First-principles data

Within DFT (r2SCAN), Mg2(BO3)F in Pnma is found to have an isochoric specific heat at 298 K of 0.919 J/(g K).